{"compound": "SnSi7", "space_group": "I-42m", "method": "PET-MAD-S 1.6 (machine-learned potential)", "volume of the conventional unit cell (16 atoms) [Å³]": 347.9, "volume per atom [Å³]": 21.75}
{"compound": "Cu₈LiZn₅", "space_group": "C2/m", "method": "DFT (r2SCAN)", "volume of the conventional unit cell (28 atoms) [Å³]": 341.9}
{"compound": "Ba₄AsSe₂I", "space_group": "P2/m", "method": "DFT (r2SCAN)", "volume of the conventional unit cell [Å³]": 312.1, "number of atoms in the cell": 8}
{"compound": "TiNi3Zn2", "space_group": "P-3m1", "method": "DFT (PBEsol)", "volume of the conventional unit cell (12 atoms) [Å³]": 143.1, "volume per atom [Å³]": 11.92}
{"compound": "RbAsSe₃", "space_group": "P2₁", "method": "r²SCAN+rVV10", "volume of the conventional unit cell (10 atoms) [Å³]": 311.0, "volume per atom [Å³]": 31.10}
{"compound": "TiO₂", "space_group": "P4₂/nmc", "method": "PET-MAD-S 1.6 (machine-learned potential)", "volume of the conventional unit cell [Å³]": 59.40, "number of atoms in the cell": 6}
{"compound": "Cu₃SbTe₄", "space_group": "I4̄2m", "method": "DFT (r2SCAN)", "volume of the conventional unit cell (16 atoms) [Å³]": 446.5}
{"compound": "Zr₂PtSi₂", "space_group": "Immm", "method": "DFT (r2SCAN)", "volume of the conventional unit cell (10 atoms) [Å³]": 169.2}
{"compound": "Nb₂Fe", "space_group": "P4₂/mnm", "method": "DFT (r2SCAN)", "volume of the conventional unit cell [Å³]": 479.1, "number of formula units Z": 10}
{"compound": "NbCuB4", "space_group": "P6/mmm", "method": "DFT (r2SCAN)", "volume of the conventional unit cell [Å³]": 54.36, "number of atoms in the cell": 6}
{"compound": "PtTiGeSi", "space_group": "P4mm", "method": "hybrid DFT (HSE06)", "volume of the conventional unit cell (Z = 1) [Å³]": 60.68}
{"compound": "LiCaAlN2", "space_group": "P21/c", "method": "r²SCAN+rVV10", "volume of the conventional unit cell [Å³]": 226.0, "number of atoms in the cell": 20}
{"compound": "Ga2SeS", "space_group": "R3m", "method": "DFT (LDA)", "volume of the conventional unit cell (hexagonal axes) [Å³]": 223.4, "number of atoms in the cell": 12}
{"compound": "Li₂HfO₃", "space_group": "C2/m", "method": "DFT (r2SCAN)", "volume of the conventional unit cell (Z = 4) [Å³]": 243.1, "volume per atom [Å³]": 10.13}
{"compound": "VTcOsP", "space_group": "I4̄", "method": "DFT (r2SCAN)", "volume of the conventional unit cell [Å³]": 420.2, "number of formula units Z": 8}
{"compound": "C₅N₄", "space_group": "R3c", "method": "rev-vdW-DF2", "volume of the conventional unit cell (hexagonal axes) [Å³]": 754.7, "number of atoms in the cell": 54, "volume per atom [Å³]": 13.98}
{"compound": "In₅PBi₂Sb₂", "space_group": "C2/m", "method": "DFT (PBEsol)", "volume of the conventional unit cell [Å³]": 539.9, "number of atoms in the cell": 20}
{"compound": "Mo₂TiS₂Se₄", "space_group": "P3̄m1", "method": "optPBE-vdW", "volume of the conventional unit cell (9 atoms) [Å³]": 186.9, "volume per atom [Å³]": 20.76}
{"compound": "NaLiMg₃Sn₂", "space_group": "C2/m", "method": "DFT (r2SCAN)", "volume of the conventional unit cell [Å³]": 661.4, "number of formula units Z": 4, "volume per atom [Å³]": 23.62}
{"compound": "SnO₂", "space_group": "P6₂22", "method": "rigid-ion Morse (force field)", "volume of the conventional unit cell (Z = 3) [Å³]": 216.3}
{"compound": "MgYPdRh", "space_group": "F4̄3m", "method": "DFT (PBEsol)", "volume of the conventional unit cell (16 atoms) [Å³]": 283.2}
{"compound": "ReCoSi", "space_group": "Pnma", "method": "DFT (r2SCAN)", "volume of the conventional unit cell [Å³]": 143.8, "number of atoms in the cell": 12}
{"compound": "FrInTe₂", "space_group": "P6₃/mmc", "method": "MS0", "volume of the conventional unit cell (8 atoms) [Å³]": 309.3}
{"compound": "Mg₂CdZnSe₄", "space_group": "I4̄2m", "method": "DFT (r2SCAN)", "volume of the conventional unit cell [Å³]": 414.2, "number of atoms in the cell": 16, "volume per atom [Å³]": 25.89}